formula & space group & method & result \\
\hline
Hf2MoO7 & R3m & r²SCAN+rVV10 & cell volume (hexagonal axes) 463.8 Å³; number of formula units Z 3 \\
Hf$_4$N$_3$ & #12 & r²SCAN & cell volume (14 atoms) 184.7 Å³; volume per atom 13.19 Å³ \\
YCuSe$_2$ & #62 & r²SCAN & cell volume 375.5 Å³; number of atoms in the cell 16 \\
Na$_3$CuF$_4$ & #8 & r²SCAN+rVV10 & cell volume 401.9 Å³; number of formula units Z 4; volume per atom 12.56 Å³ \\
Nb3MnFe4Sb4 & P-43m & r²SCAN & cell volume 208.8 Å³; number of atoms in the cell 12 \\
ScGaN2 & P4/mmm & PBEsol & cell volume 41.71 Å³; number of atoms in the cell 4 \\
Na$_6$GeSO$_8$ & #141 & PBEsol & cell volume (Z = 4) 948.1 Å³ \\
Ga$_2$SeTe$_2$ & #9 & MACE-MPA-0 (machine-learned potential) & cell volume (20 atoms) 621.2 Å³ \\
Zr$_5$Al$_2$B$_3$ & #166 & r²SCAN & cell volume (hexagonal axes) 538.4 Å³; number of formula units Z 3 \\
AgCu$_2$ & #63 & PBEsol & cell volume (12 atoms) 158.3 Å³ \\
HgO & #186 & revPBE & cell volume 74.99 Å³; number of formula units Z 2; volume per atom 18.75 Å³ \\
YLi$_2$B$_2$C & #139 & PBE & cell volume 154.5 Å³; number of atoms in the cell 12 \\
NaSrAs & #62 & HSE06+D3 & cell volume (12 atoms) 303.6 Å³ \\
Cs$_2$SnCl$_4$Br$_2$ & #139 & HSE06 & cell volume (Z = 2) 636.1 Å³; volume per atom 35.34 Å³ \\
Ti$_2$CN & #160 & PET-OMat-S (machine-learned potential) & cell volume (hexagonal axes, 12 atoms) 151.8 Å³ \\
Ti$_{24}$Ge$_5$N$_{21}$ & #164 & r²SCAN & cell volume 534.5 Å³; number of formula units Z 1 \\